At the r²SCAN level, ordered AmAs0.25P0.75 [Pm-3m, cubic] shows a density of electronic states g(E) within roughly 0.2 eV on either side of the Fermi level of 1.460 states/eV per atom, a spin polarization ratio near the Fermi energy of 98.11 % and a largest local magnetic moment (spin contribution) of 5.983 μ_B.
At the DFT-LDA level, TaMoAu2 [Cmmm, orthorhombic] (in the unit cell of TaMoIr2) shows a density of electronic states g(E) within roughly 0.2 eV on either side of the Fermi level of 0.907 states/eV per atom and a mean Fermi velocity ⟨vF⟩ of 3.845 10⁵ m/s.
At the HSE level, UNi4Zn [F-43m, cubic] (biaxially strained by +1.6% in the (001) plane) shows a density of electronic states g(E) within roughly 0.2 eV on either side of the Fermi level of 0.618 states/eV per atom.
According to rev-vdW-DF2, Ru3Ni [Pmm2, orthorhombic] (+1.5% biaxial strain in (001), no Poisson relaxation) has a density of electronic states g(E) within roughly 0.2 eV on either side of the Fermi level of 1.077 states/eV per atom, a mean Fermi velocity ⟨vF⟩ of 3.425 10⁵ m/s, a strain energy per atom of 12.49 meV atom⁻¹ and a mean in-plane stress σ∥ (positive = tensile) of 9.829 GPa.
According to TM, Ba4Sn [I4/m] has a density of electronic states g(E) within roughly 0.2 eV on either side of the Fermi level of 1.017 states/eV per atom.
At the r2SCAN+rVV10 level, D019 WCo3 [P63/mmc, hexagonal] ([0001] axis strained by -3%, remaining dimensions unchanged) shows a density of electronic states g(E) within roughly 0.2 eV on either side of the Fermi level of 0.552 states/eV per atom, a spin polarization ratio near the Fermi energy of -3.81 %, a largest local magnetic moment (spin contribution) of 0.487 μ_B, a strain energy per atom of 13.60 meV atom⁻¹ and a tension-positive uniaxial stress of -14.59 GPa.
At the DFT-LDA level, Bi3S4 [R-3m, rhombohedral] shows a density of electronic states g(E) within roughly 0.2 eV on either side of the Fermi level of 0.381 states/eV per atom.
At the DFT-LDA level, ZrNiCuSi2 [I-4m2, tetragonal] shows a density of electronic states g(E) within roughly 0.2 eV on either side of the Fermi level of 0.269 states/eV per atom.